compound; symmetry; system; lab value; theory; remark; result
RhPt2Cu intermetallic; P4/mmm, tetragonal; -; -; r²SCAN; -; volume 14 Å³ per atom
PdAuZn5 intermetallic; P4/mmm, tetragonal; -; -; r²SCAN; -; "CIELAB lightness L* 89; CIE a* -1; b* value 7; chroma (C*ab) 7"
BaMg2AgZn; I4mm; -; -; optPBE-vdW; without LO-TO splitting; ω_max(Γ) 211 1/cm
barium gallium bismuth phosphide (Ba2GaBiP); P21/m, monoclinic; (001) face, top layer Ba, then Bi; -; r2SCAN+rVV10; -; out-of-plane displacement of outer barium atoms (positive away from the slab centre) -0.17 angstrom
indium aluminum nitride (In2AlN3); P3m1, trigonal; -0.5% [0001] uniaxial strain; -; PBEsol; -; "energy relative to the unstrained structure 0.336 meV atom⁻¹; axial stress under uniaxial loading (tensile positive) -1.329 GPa"
AlTi4N3 MAX phase; -; -; density 4.7 g/cm³ (413 MAX phase); r²SCAN; -; "density 4.81 g/cm3; decomposition energy (negative if stable) -23 meV atom⁻¹; crystal binding energy relative to isolated atoms 6.23 eV/atom; density of states at the Fermi level 0.15 per eV per atom"
sodium nickel manganese oxide (Na4Ni3MnO8); C2/m, monoclinic; -; -; r2SCAN+U; -; "Bader partial charge averaged over Na sites 0.86 e; Bader partial charge averaged over Ni sites 1.37 e; Bader partial charge averaged over Mn sites 1.99 e; Bader partial charge averaged over O sites -1.19 e"
PrAuSn intermetallic; P63/mmc, hexagonal; -; -; r²SCAN; -; "absorptive part of the interband relative permittivity at 0.5 eV 19; absorptive part of the interband relative permittivity at 0.75 eV 61; absorptive part of the interband relative permittivity at 1 eV 33; absorptive part of the interband relative permittivity at 1.25 eV 25; absorptive part of the interband relative permittivity at 1.5 eV 28; absorptive part of the interband relative permittivity at 2 eV 15"